Simulation summary

[MACE-MPA-0 (machine-learned potential)] Na3Ta2BiO9 (space group P-3m1): cell volume = 200.1 Å³, number of formula units Z = 1
[PBEsol] CaLa3InSnGe4 (space group Pm, no. 6): cell volume = 250.5 Å³, number of formula units Z = 1
[r2SCAN] LiCuMgSnS4 (space group Pc, no. 7): cell volume = 341.9 Å³, number of formula units Z = 2
[r2SCAN] Mo2Al2GeSi (space group P4mm): cell volume = 88.38 Å³, number of formula units Z = 1
[PBEsol] Mg2HgZnSeTe3 (space group Cm, no. 8): cell volume = 488.6 Å³, number of atoms in the cell = 16
[r2SCAN] Er2CuCd (space group P4/mmm, no. 123): cell volume = 89.28 Å³, number of atoms in the cell = 4
[SevenNet-l3i5 (machine-learned potential)] Bi2CN2O2 (space group P-3m1): cell volume (Z = 1) = 110.9 Å³, volume per atom = 15.84 Å³
[HSE06] IrAgCu3 (space group Cm, no. 8): cell volume = 136.0 Å³, number of atoms in the cell = 10
[PBEsol] HfTiNbN3 (space group P3m1, no. 156): cell volume = 62.56 Å³, number of formula units Z = 1
[r2SCAN] Y2Pt4GaAl (space group P-3m1, no. 164): cell volume = 149.1 Å³, number of formula units Z = 1
[HSE06] HfNb3N4 (space group I4/mmm, no. 139): cell volume (16 atoms) = 172.3 Å³
[r2SCAN] VCrFe4Pt18 (space group I4/mmm, no. 139) (remark: not the ground state): cell volume (48 atoms) = 707.0 Å³
[r2SCAN] NaZnTeH (space group R-3m): cell volume (hexagonal axes) = 518.9 Å³, number of atoms in the cell = 24, volume per atom = 21.62 Å³
[r2SCAN+rVV10] CsBeBN2 (space group Fmmm): cell volume (40 atoms) = 588.8 Å³
[r2SCAN] CsCl-type NaF: cell volume (Z = 1) = 21.80 Å³, volume per atom = 10.90 Å³
[LDA] KNaIn2I4 (space group P2/m, no. 10): cell volume = 296.6 Å³, number of atoms in the cell = 8
[PBE] In2AlGaO6 (space group R3, no. 146): cell volume (hexagonal axes) = 337.9 Å³, number of formula units Z = 3
[r2SCAN] AgNb2Se4 (space group Cmcm, no. 63): cell volume (56 atoms) = 1287 Å³, volume per atom = 22.99 Å³
[r2SCAN] Cu3ZrO5 (space group P-1, no. 2): cell volume (Z = 2) = 196.0 Å³, volume per atom = 10.89 Å³
[r2SCAN] MgGeAs2 (space group I-42d): cell volume = 394.4 Å³, number of formula units Z = 4
[r2SCAN] LaThC2 (space group R-3m, no. 166): cell volume (hexagonal axes, Z = 3) = 233.0 Å³
[r2SCAN] BaZnTi2N4 (space group P6122): cell volume (48 atoms) = 804.5 Å³, volume per atom = 16.76 Å³
[TPSS] zinc-blende AlAs (space group F-43m): cell volume = 186.0 Å³, number of atoms in the cell = 8
[r2SCAN+rVV10] Ru3Si (space group Fm-3m): cell volume (16 atoms) = 215.0 Å³
[r2SCAN] YbCdPb (space group P-62m, no. 189): cell volume = 243.5 Å³, number of atoms in the cell = 9, volume per atom = 27.06 Å³
[r2SCANh] Ra2HgWO6 (space group I4/m, no. 87): cell volume = 309.6 Å³, number of atoms in the cell = 20
[PBE+D3(BJ)] Cd2SnGeO6 (space group R3, no. 146): cell volume (hexagonal axes) = 349.7 Å³, number of formula units Z = 3, volume per atom = 11.66 Å³
[r2SCAN] Al4PSbAs2 (space group Pm, no. 6): cell volume (8 atoms) = 189.9 Å³
[r2SCAN] ScRuPtAl (space group F-43m, no. 216): cell volume = 241.4 Å³, number of atoms in the cell = 16
[PBEsol] LiIn3As2S2 (space group P-4m2): cell volume = 201.0 Å³, number of formula units Z = 1
[PBE+D3(BJ)] Zn2PBr (space group R3m, no. 160): cell volume (hexagonal axes) = 279.9 Å³, number of formula units Z = 3
[optB88-vdW] CaTl2I4 (space group C2/m, no. 12) (remark: doubtful: it relaxed to a cell whose proportions differ from the given one's by over 8%): cell volume = 550.8 Å³, number of atoms in the cell = 14